Simulation summary

GaScAl2N4 in I-4m2 / HSE06 hybrid DFT / conventional cell volume 150.3 Å³ / number of formula units Z 2 / volume per atom 9.393 Å³
Ba2AgSb in Fm-3m, No. 225 / PET-MAD-S 1.6+D3(BJ) (machine-learned potential) / conventional cell volume 564.0 Å³ / number of formula units Z 4 / volume per atom 35.25 Å³
TiCrFe2Sb2 in I-42d / DFT (PBEsol) / conventional cell volume 379.2 Å³ / number of formula units Z 4
TaGe in Cmcm, No. 63 / DFT (PBEsol) / conventional cell volume 131.4 Å³ / number of atoms in the cell 8
Ta2V2CN in P-3m1 / WC / conventional cell volume (Z = 1) 72.45 Å³
Hf3AgTe in P4/nmm, No. 129 / r2SCAN+rVV10 / conventional cell volume (Z = 2) 222.3 Å³ / volume per atom 22.23 Å³
InAg in Pmma, No. 51 / PET-OMat-S (machine-learned potential) / conventional cell volume (Z = 2) 84.83 Å³
TcMnP in Pnma, No. 62 / r2SCAN meta-GGA / conventional cell volume 166.9 Å³ / number of atoms in the cell 12
delafossite PdCoO2 in R-3m, No. 166 / SevenNet-l3i5 (machine-learned potential) / conventional cell volume (hexagonal axes) 138.4 Å³ / number of formula units Z 3
YGa2 in P6/mmm, No. 191 / DFT (PBEsol) / conventional cell volume 60.63 Å³ / number of formula units Z 1
RaPb3O4 in P-62c, No. 190 / r2SCAN meta-GGA / conventional cell volume (16 atoms) 349.9 Å³
anti-NiAs-type NbN / r2SCAN meta-GGA / conventional cell volume 42.62 Å³ / number of formula units Z 2 / volume per atom 10.66 Å³
Sc4O5 in I4/m, No. 87 / r2SCAN+rVV10 / conventional cell volume 207.5 Å³ / number of atoms in the cell 18
SrGaBi2 in P4/mmm, No. 123 / PET-OMAD-S (machine-learned potential) / conventional cell volume 113.6 Å³ / number of atoms in the cell 4 / volume per atom 28.41 Å³
ε-InSe / PBE+D3(BJ) / conventional cell volume (8 atoms) 232.3 Å³
AlGaSi2O6 in P31m, No. 157 / DFT (PBEsol) / conventional cell volume (10 atoms) 114.4 Å³
La2PuCu2 in P4/mbm, No. 127 / DFT (PBE) / conventional cell volume 256.4 Å³ / number of formula units Z 2
MoMnFeAl in F-43m, No. 216 / WC / conventional cell volume 195.0 Å³ / number of atoms in the cell 16
V12Rh3Ir in Pmmm, No. 47 / r2SCAN meta-GGA / conventional cell volume (16 atoms) 214.2 Å³
half-Heusler LuPdBi / rev-vdW-DF2 / conventional cell volume (12 atoms) 294.0 Å³ / volume per atom 24.50 Å³
NaLiPtH4 in I-4m2 / r2SCAN meta-GGA / conventional cell volume 158.0 Å³ / number of atoms in the cell 14
NaSiO in P-3m1 / r2SCAN meta-GGA / conventional cell volume (Z = 2) 92.34 Å³
CoNb4SiTe4 in Ibam / optB88-vdW / conventional cell volume 932.8 Å³ / number of atoms in the cell 40
SiPH6I in Cm, No. 8 / r2SCAN+D4 / conventional cell volume (Z = 2) 298.1 Å³
Sc2GaN3 in I4/mmm, No. 139 / DFT (PBEsol) / conventional cell volume (12 atoms) 128.0 Å³
CaTi2N3 in Immm / MACE-MPA-0 (machine-learned potential) / conventional cell volume (12 atoms) 143.5 Å³ / volume per atom 11.96 Å³
RhInO4 in P21/c, No. 14 / r2SCAN meta-GGA / conventional cell volume (Z = 2) 139.1 Å³ / volume per atom 11.59 Å³
Au8SiGe3S12 in P1 / r2SCAN meta-GGA / conventional cell volume 575.8 Å³ / number of atoms in the cell 24
MoTlO4 in Cmmm, No. 65 / AM05 (remark: doubtful: it relaxed to a cell whose proportions differ from the given one's by over 8%) / conventional cell volume 163.6 Å³ / number of atoms in the cell 12
In6GaP4As3 in R3m, No. 160 / r2SCAN+rVV10 / conventional cell volume (hexagonal axes) 1084 Å³ / number of formula units Z 3
FeB-type YPt in Pnma / revPBE+D3 / conventional cell volume 169.8 Å³ / number of formula units Z 4
Sr2PtH4 in I4/mmm, No. 139 / r2SCAN meta-GGA / conventional cell volume 206.0 Å³ / number of atoms in the cell 14